Computed values

Sc<sub>2</sub>NS in Fd-3m; G0W0@r2SCAN; G0W0 quasiparticle lifetime of electrons 2 eV above the Fermi level: 4.2 fs; hot-electron inelastic mean free path at 2 eV calculated with G0W0: 0.8 nm; hot-electron inelastic mean free path at 5 eV calculated with G0W0: 0.4 nm
CsCl-type ScRu; G0W0@r2SCAN; G0W0 quasiparticle lifetime of electrons 2 eV above the Fermi level: 9.7 fs; hot-electron inelastic mean free path at 2 eV calculated with G0W0: 4.4 nm; hot-electron inelastic mean free path at 5 eV calculated with G0W0: 1.1 nm; G0W0 quasiparticle lifetime of holes 2 eV below the Fermi level: 3.1 fs; inelastic mean free path (IMFP) of 2 eV holes from G₀W₀: 0.9 nm
ScSn in Cmcm; G0W0@r2SCAN; G0W0 quasiparticle lifetime of electrons 2 eV above the Fermi level: 5.4 fs; hot-electron inelastic mean free path at 2 eV calculated with G0W0: 1.4 nm; hot-electron inelastic mean free path at 5 eV calculated with G0W0: 0.6 nm; G0W0 quasiparticle lifetime of holes 2 eV below the Fermi level: 5.8 fs; inelastic mean free path (IMFP) of 2 eV holes from G₀W₀: 2.5 nm
face-centered cubic Y; G0W0@r2SCAN; G0W0 quasiparticle lifetime of electrons 2 eV above the Fermi level: 2.64 fs; hot-electron inelastic mean free path at 2 eV calculated with G0W0: 1.0 nm; hot-electron inelastic mean free path at 5 eV calculated with G0W0: 0.4 nm; G0W0 quasiparticle lifetime of holes 2 eV below the Fermi level: 1.4 fs; inelastic mean free path (IMFP) of 2 eV holes from G₀W₀: 0.8 nm
Cu2Si in P63/mmc; G0W0@r2SCAN; G0W0 quasiparticle lifetime of electrons 2 eV above the Fermi level: 10.0 fs; hot-electron inelastic mean free path at 2 eV calculated with G0W0: 10.0 nm; hot-electron inelastic mean free path at 5 eV calculated with G0W0: 3.0 nm; G0W0 quasiparticle lifetime of holes 2 eV below the Fermi level: 15.8 fs; inelastic mean free path (IMFP) of 2 eV holes from G₀W₀: 10.5 nm
BaAlGe in P-6m2; G0W0@r2SCAN; G0W0 quasiparticle lifetime of electrons 2 eV above the Fermi level: 4.2 fs; hot-electron inelastic mean free path at 2 eV calculated with G0W0: 3.02 nm; hot-electron inelastic mean free path at 5 eV calculated with G0W0: 1.1 nm; G0W0 quasiparticle lifetime of holes 2 eV below the Fermi level: 4.9 fs; inelastic mean free path (IMFP) of 2 eV holes from G₀W₀: 1.7 nm
Y<sub>3</sub>GeN<sub>2</sub> in P6<sub>3</sub>/mmc; G0W0@r2SCAN; G0W0 quasiparticle lifetime of electrons 2 eV above the Fermi level: 6.3 fs; hot-electron inelastic mean free path at 2 eV calculated with G0W0: 2.7 nm; hot-electron inelastic mean free path at 5 eV calculated with G0W0: 0.8 nm; G0W0 quasiparticle lifetime of holes 2 eV below the Fermi level: 9.7 fs; inelastic mean free path (IMFP) of 2 eV holes from G₀W₀: 2.47 nm
NiPdTe in Pnma; G0W0@r2SCAN; G0W0 quasiparticle lifetime of electrons 2 eV above the Fermi level: 7.2 fs; hot-electron inelastic mean free path at 2 eV calculated with G0W0: 3.7 nm; hot-electron inelastic mean free path at 5 eV calculated with G0W0: 1.6 nm; G0W0 quasiparticle lifetime of holes 2 eV below the Fermi level: 3.8 fs; inelastic mean free path (IMFP) of 2 eV holes from G₀W₀: 0.4 nm